HgCdSeS (R3m), holes by HSE06+SOC → maximum S²σ/τ at room temperature 5.1 ×10¹⁰ W/(m K² s), maximum S²σ/τ at 600 K 17 ×10¹⁰ W/(m K² s), maximum S²σ/τ at 900 K 34 ×10¹⁰ W/(m K² s)
Li3MnSb4O12 (#1) by r2SCAN+U → EFG V_zz (Mn) 5.45 ×10²¹ V/m², manganese electric field gradient (EFG) asymmetry parameter 0.13, magnitude of C_Q(Mn) 43.5 MHz, Mn NQR frequency ν_NQR (highest line) 13.0 MHz
La2AgSi (Amm2) by DFT-r2SCAN → ΔE_f -0.52 eV per atom
Sc2Si9B36C (20-1) (#8), terminated by a half layer of Sc over Si, from the bulk band edges by DFT-r2SCAN → E_vac − E_CBM 4.29 eV
AuAg5 (110) (#123), 4.1 Å film by TM (remark: doubtful: it includes the strain energy of another functional's geometry) → specific surface energy 1.34 J/m2
TiMoB (#63) by DFT-r2SCAN → ΔE_f -0.63 eV per atom
LaNiIrSnP (#129) by DFT-r2SCAN → density of states at the Fermi level 0.56 per eV per atom
CsCl-type ThBi (111), terminated by a half layer of Bi over Th by r2SCAN+rVV10 → work function φ 3.86 eV
C19H13BrOS (P-1) by r2SCAN+rVV10 → hole effective mass at 16° from [10−1] 8.0 m_e, hole eff. mass (19° from bc-plane normal) 15 m_e, effective mass of holes at 19° to the b-axis 18 m_e
Ga4N2PAs (#156) by PET-OMat-S (machine-learned potential) → lowest zone-centre optic mode frequency (negative when imaginary) 55.71 cm-1
CaSbAs (#63), 121Sb Mössbauer spectrum by r2SCAN+rVV10 → Sb isomer shift relative to InSb -1.36 mm/s, electric quadrupole interaction parameter eQV_zz for antimony 16.62 mm/s, EFG V_zz (Sb) -37.9 ×10²¹ V/m², antimony electric field gradient (EFG) asymmetry parameter 0.01
Pb2Cd3SeTe4 (#107) by DFT-PBEsol → average volume per atom 28.8 Å^3/atom
Ti2CuAg3 (P-6m2) by HISS → average volume per atom 16.2 Å^3/atom
amorphous Sb36Ge31Se33 by r2SCAN with HSE06's shift (remark: a learned potential made the glass) → n(1550 nm) 4.580
TiV2Al4 (#139) by DFT-r2SCAN → ω_p 1.93 eV, RMS Fermi velocity 2.50 ×10⁵ m/s, resistivity–mean free path product (ρλ) 35.4 ×10⁻¹⁶ Ω m², minimum plasma energy ħω_p 1.93 eV, largest principal plasma frequency 1.94 eV, ρλ product along the best axis 35.0 ×10⁻¹⁶ Ω m²
Ti2Se (#12) by DFT-r2SCAN → density of states within about 0.4 eV of the Fermi energy 0.860 states/eV per atom
Cs2Li2BeAl2As4 (#72) by r2SCAN+rVV10 → crystallographic density D_x 4.02 g cm⁻³, energy of cohesion 3.23 eV per atom
Sr3Zr2O7 (#139) by DFT-HSE06 → computed bandgap energy 4.75 eV
Li4TiSnN4 (#12) by r2SCAN+D3(BJ)-ATM → ΔE_f -0.81 eV per atom
Ti2GeN (#194) by DFT-PBEsol → crystallographic density D_x 6.07 g cm⁻³, energy relative to competing phases -10 meV atom⁻¹, DOS at E_F 0.50 per eV per atom
ThRhP (#194) by DFT-r2SCAN → N(E_F) with SOC 0.39 per eV per atom
TmFeO3 (P63cm) by r2SCAN+U (remark: without LO-TO splitting) → ω_max(Γ) 718 cm-1
Ca2CuO2F2 (#139) by DFT-r2SCAN → rms vibrational amplitude of fluorine in the c direction at 298 K 0.103 Å, root-mean-square displacement of fluorine perpendicular to the c axis at 298 K 0.092 Å
LaLuTiO5 (Pnma) by DFT-HSE06 → computed bandgap energy 5.18 eV
SnSi2Ge2 (#8), at 0.5 GPa by DFT-r2SCAN → lowest zone-centre optic mode frequency (negative when imaginary) 60.77 cm-1
Li3Sb (Fm-3m), +3% biaxial strain in the (001) plane, other dimensions held by G0W0+BSE → BSE refractive index at 589 nm 3.861
InTiS2 (#156) by r2SCAN+rVV10 → centre of gravity of the occupied S 3p states with respect to the Fermi energy -3.92 eV
CrRhPtPd (#99) by vdW-DF2 → magnetization M 0.00 μB/atom
MgCdO2 (R3m), Pm on Cd's site, in the growth that favours it most by r2SCAN with HSE06 band edges (remark: further charges may be stable) → E_f(q = +1, E_F = E_VBM) -1.45 eV
Sc6Au2CO (#225) by DFT-r2SCAN → reflectivity (450 nm) 43 %, reflectivity (550 nm) 43 %, reflectivity (633 nm) 45 %, reflectivity (650 nm) 44 %
SnGe7Te8 (#160) by r2SCAN+rVV10 → vibrational Helmholtz free energy at 50 K 18 meV atom⁻¹, vibrational Helmholtz free energy at 100 K 10 meV atom⁻¹, vibrational Helmholtz free energy at 200 K -19 meV atom⁻¹, vibrational Helmholtz free energy at 298 K -60 meV atom⁻¹, vibrational Helmholtz free energy at 600 K -231 meV atom⁻¹, vibrational Helmholtz free energy at 1000 K -518 meV atom⁻¹
Sc2PdAuGa4 (#38) by WC → density of states within about 0.2 eV of the Fermi energy 0.271 states/eV per atom